Ga6Sc2Y [P6/mmm, no. 191]
functional: r²SCAN
energy above hull: 45 meV/atom
cohesive energy: 3.87 eV/atom
states at Fermi level: 0.36 per eV per atom
unenhanced Sommerfeld coefficient: 7.65 mJ/(mol K²)
density: 5.95 g/cm³

Rb2CrSnBr6 [I4/mmm]
functional: r²SCAN+U+rVV10
energy above hull: 54 meV/atom
states at Fermi level: 0.14 per eV per atom
unenhanced Sommerfeld coefficient: 3.4 mJ/(mol K²)
density: 4.10 g/cm³
formation energy with spin-orbit coupling: -1.309 eV/atom

BaPdGaGe2 [I-4m2]
functional: r²SCAN
energy above hull: 76 meV/atom
cohesive energy: 3.91 eV/atom
states at Fermi level: 0.30 per eV per atom
unenhanced Sommerfeld coefficient: 3.55 mJ/(mol K²)
density: 7.03 g/cm³

ZnAu2Pd2La [Cmmm, no. 65]
functional: r²SCAN
energy above hull: 52 meV/atom
cohesive energy: 4.10 eV/atom
states at Fermi level: 0.42 per eV per atom
unenhanced Sommerfeld coefficient: 5.88 mJ/(mol K²)
density: 11.7 g/cm³
formation energy with spin-orbit coupling: -0.701 eV/atom

BiMg15 [P-6m2, no. 187]
functional: r²SCAN
energy above hull: 36 meV/atom
cohesive energy: 1.76 eV/atom
states at Fermi level: 0.37 per eV per atom
unenhanced Sommerfeld coefficient: 13.9 mJ/(mol K²)
density: 2.59 g/cm³
formation energy with spin-orbit coupling: -0.009 eV/atom

Ba2CoIr [R3m]
functional: r²SCAN+rVV10
energy above hull: 106 meV/atom
cohesive energy: 4.33 eV/atom
states at Fermi level: 0.48 per eV per atom
unenhanced Sommerfeld coefficient: 4.52 mJ/(mol K²)
density: 6.63 g/cm³
formation energy with spin-orbit coupling: -0.061 eV/atom

Y4NiCu3 [Pm]
functional: r²SCAN
energy above hull: 0.0 meV/atom
cohesive energy: 4.38 eV/atom
states at Fermi level: 0.58 per eV per atom
unenhanced Sommerfeld coefficient: 10.96 mJ/(mol K²)
density: 5.95 g/cm³

Bi4Pt2Sr3 [C2/m, no. 12]
functional: r²SCAN+rVV10
energy above hull: 68 meV/atom
cohesive energy: 3.90 eV/atom
states at Fermi level: 0.32 per eV per atom
unenhanced Sommerfeld coefficient: 6.84 mJ/(mol K²)
density: 9.39 g/cm³
formation energy with spin-orbit coupling: -0.712 eV/atom

Nb4TaC4 [I4/m, no. 87]
functional: r²SCAN
energy above hull: 42 meV/atom
cohesive energy: 7.79 eV/atom
states at Fermi level: 0.34 per eV per atom
unenhanced Sommerfeld coefficient: 7.20 mJ/(mol K²)
density: 9.02 g/cm³
formation energy with spin-orbit coupling: -0.661 eV/atom

Zr2Ni2Si [C2/c]
functional: r²SCAN
energy above hull: 67 meV/atom
cohesive energy: 5.75 eV/atom
states at Fermi level: 0.84 per eV per atom
unenhanced Sommerfeld coefficient: 9.90 mJ/(mol K²)
density: 7.08 g/cm³

Zr3CrSe8 [R-3m, no. 166]
functional: r²SCAN+rVV10
energy above hull: 72 meV/atom
cohesive energy: 4.90 eV/atom
states at Fermi level: 0.37 per eV per atom
unenhanced Sommerfeld coefficient: 10.4 mJ/(mol K²)
density: 5.31 g/cm³

Al2Pt5Ni [Pbam, no. 55]
functional: r²SCAN
energy above hull: 9 meV/atom
cohesive energy: 5.74 eV/atom
states at Fermi level: 0.45 per eV per atom
unenhanced Sommerfeld coefficient: 8.48 mJ/(mol K²)
density: 15.93 g/cm³
formation energy with spin-orbit coupling: -0.690 eV/atom

Pt12PdCr3 [P4/mmm, no. 123]
functional: r²SCAN
energy above hull: 0.0 meV/atom
cohesive energy: 5.44 eV/atom
states at Fermi level: 1.26 per eV per atom
unenhanced Sommerfeld coefficient: 47.5 mJ/(mol K²)
density: 18.1 g/cm³
formation energy with spin-orbit coupling: -0.258 eV/atom

Fe2Ac2Ge2C [C2/m, no. 12]
functional: r²SCAN
energy above hull: 34 meV/atom
cohesive energy: 4.98 eV/atom
states at Fermi level: 0.12 per eV per atom
unenhanced Sommerfeld coefficient: 1.96 mJ/(mol K²)
density: 8.23 g/cm³
formation energy with spin-orbit coupling: -0.445 eV/atom

Nb4IrS8 [P63/mmc, no. 194]
functional: r²SCAN
energy above hull: 0.0 meV/atom
cohesive energy: 5.52 eV/atom
states at Fermi level: 0.23 per eV per atom
unenhanced Sommerfeld coefficient: 7.2 mJ/(mol K²)
density: 5.90 g/cm³
formation energy with spin-orbit coupling: -1.179 eV/atom

WTmC2 [Pnma, no. 62]
functional: r²SCAN
remark: 4f levels left out
energy above hull: 0.0 meV/atom
states at Fermi level: 0.28 per eV per atom
unenhanced Sommerfeld coefficient: 2.64 mJ/(mol K²)
density: 12.43 g/cm³
formation energy with spin-orbit coupling: -0.433 eV/atom